DFT results

2H-stannic sulfide, -1% biaxial strain parallel to (0001) by r2SCAN+D3(BJ) → calculated min. direct gap 2.267 eV; vs experimental value: unstrained SnS2 (CdI2 type (C6), P-3m1): smallest direct gap 2.88 eV (direct transition, optical absorption)
ε-titanium(II) hydride, [001], [110] shear strain component = +1.12% by DFT (PBEsol) → mean distance to the closest neighbouring atom 1.893 Å, shortest bond length from Ti to its first coordination sphere 1.893 Å, largest Ti–ligand distance in the first coordination shell 1.898 Å
Sr2ZnN2 (I4/mmm, #139), at a pressure of 5 GPa by PET-OMat-S (machine-learned potential) → average lattice thermal conductivity at 300 K 7.925 W m⁻¹ K⁻¹, lattice thermal conductivity κ⊥ (normal to c) at 300 K 7.247 W m⁻¹ K⁻¹, lattice thermal conductivity κL along c at 300 K 9.283 W m⁻¹ K⁻¹, average lattice thermal conductivity of the isotopically pure crystal at 300 K 8.192 W m⁻¹ K⁻¹
MoO3 (Pm-3m), no spin by DFT (PBE) → ρ 4.30 g/cm³, cohesive energy of the solid 5.76 eV atom⁻¹, total density of states (TDOS) at EF 0.17 per eV per atom; vs experimental value: MoO3 (Pnma): density 4.7 g/cm³ (298 K); MoO3 (rhombic, Pnma): cohesive energy 5.5367 eV per atom (0 K)